- BaLa2ZnO5 in I4/mcm, F on O's site, site 4c at 0 0 0: HSE06 hybrid DFT transition level above valence band (+1/0) 4.64 eV, transition level below conduction band (+1/0) 0.01 eV
- C16H15N in P21: r2SCAN+rVV10 energy above hull 127 meV/atom, cohesive energy 5.14 eV/atom, density 1.27 g/cm³
- MgHgS2 in P-4m2, electrons: HSE06 + spin-orbit coupling highest power factor over relaxation time (300 K) 1.8 ×10¹⁰ W/(m K² s), highest power factor over relaxation time (600 K) 4.9 ×10¹⁰ W/(m K² s), highest power factor over relaxation time (900 K) 8.8 ×10¹⁰ W/(m K² s)
- CuNb2S5O in P1, +4.5% [010] uniaxial strain, lateral dimensions fixed: r2SCAN meta-GGA (remark: without LO-TO splitting) highest zone-center phonon 661 cm-1
- Cd2HgSTe2 in Cm: GLLB-SC hole mass (harmonic mean over directions) 0.127 m_e
- Pb4Se3Te, two-dimensional structure: PBEsol+SOC (remark: doubtful: it includes the strain energy of another functional's geometry) formation energy -0.3 eV/atom
- La3ScO6 in R-3, (11-20) surface, ending in half a plane of La over O: r2SCAN meta-GGA filled surface states above valence top 0.11 eV, empty surface states below conduction bottom 1.90 eV, tensile surface stress averaged over directions 0.4 N/m
- SrPaBr6 in C2/c: r2SCAN+rVV10 electron effective mass 45.00 m_e